Simulation summary

[DFT (r2SCAN)] CoPdNi2 (R-3m): formation energy per atom = 0.06 eV/atom